Within HSEsol, orthorhombic Ta3Al5 in Fmm2 is found to have a unit-cell volume of 525.0 Å³ and a number of atoms in the cell of 32.

K2MnSe2 in Ibam was studied in r²SCAN, where its volume of the unit cell equals 601.0 Å³ and its number of atoms in the cell equals 20.

monoclinic Bi2As2SeTe5 in P2/m was studied in PBE+D3(BJ), where its volume of the unit cell equals 297.8 Å³, its number of formula units Z equals 1 and its volume per atom equals 29.78 Å³.

Within GAM, TaTiCo6 in I4mm (remark: doubtful) is found to have a unit cell volume of 193.8 Å³, a number of formula units Z of 2 and a volume per atom of 12.11 Å³.

Within HSE, delafossite CuGaO2 in R-3m is found to have a volume of the unit cell (hexagonal axes, 12 atoms) of 131.8 Å³.

Within r²SCAN, hexagonal In8Ga6O21 in P63/m is found to have a conventional cell volume of 823.2 Å³, a number of formula units Z of 2 and a volume per atom of 11.76 Å³.

orthorhombic SrRhAl4 in Cmcm was studied in r²SCAN, where its unit-cell volume (24 atoms) equals 470.4 Å³.

Within PBE+D4, layered alpha-lithium aluminum oxide is found to have a unit cell volume (hexagonal axes, Z = 3) of 96.49 Å³ and a volume per atom of 8.041 Å³.

rhombohedral TlAl3(BO3)4 in R32 was studied in r2SCAN+rVV10, where its unit-cell volume (hexagonal axes, Z = 3) equals 534.0 Å³.

Within GGA-PBEsol, Al3B2As5 in Imm2 is found to have a unit cell volume of 375.6 Å³ and a number of atoms in the cell of 20.

Within PET-OMAD-S (machine-learned potential), Tl4PbTe3 in I4/mcm is found to have a cell volume (32 atoms) of 997.2 Å³ and a volume per atom of 31.16 Å³.

Within DFT-LDA, tetragonal copper scandium oxide (CuScO2) in P4/mmm is found to have a volume of the conventional unit cell (4 atoms) of 39.77 Å³ and a volume per atom of 9.941 Å³.

Within SevenNet-l3i5 (machine-learned potential), tetragonal TiAu4Zn3 in I4/mmm is found to have a unit cell volume (32 atoms) of 531.3 Å³.

tetragonal SrCaScO3Cl in P4/nmm was studied in r2SCAN+rVV10, where its unit cell volume equals 219.9 Å³ and its number of formula units Z equals 2.

Within HSE03, orthorhombic V3Mn in Cmmm is found to have a volume of the conventional unit cell (Z = 2) of 98.10 Å³.

tetragonal Rh2PdAuNi4Ge4 in I4mm was studied in r²SCAN, where its unit cell volume (24 atoms) equals 322.4 Å³.

orthorhombic V2PdSi2 in Immm was studied in PET-OMAD-S (machine-learned potential), where its cell volume V equals 134.7 Å³, its number of formula units Z equals 2 and its volume per atom equals 13.47 Å³.

Within PET-OMAD-S (machine-learned potential), Rb2SeCl6 in Fm-3m is found to have a unit cell volume (Z = 4) of 989.9 Å³.

Within vdW-DF-C09, tetragonal BaAuZn2Sn in I4mm is found to have a cell volume V (Z = 2) of 234.0 Å³ and a volume per atom of 23.40 Å³.

orthorhombic InGa3PSb3 in Pmm2 was studied in OFR2, where its unit cell volume equals 219.8 Å³ and its number of formula units Z equals 1.

BeCu2GeSe4 in I-42m was studied in PET-OMat-S (machine-learned potential), where its unit cell volume equals 334.0 Å³ and its number of atoms in the cell equals 16.

Within r²SCAN, Sr2Pd3Sb2As in Immm is found to have a unit cell volume of 757.1 Å³, a number of atoms in the cell of 32 and a volume per atom of 23.66 Å³.

Within r²SCAN, tetragonal Zr9Pt11 in I4/m is found to have a volume of the conventional unit cell (40 atoms) of 741.2 Å³ and a volume per atom of 18.53 Å³.

rhombohedral tellurium disulfide (TeS2) in R-3m was studied in vdW-DF3-opt2, where its cell volume (hexagonal axes, 9 atoms) equals 223.2 Å³ and its volume per atom equals 24.80 Å³.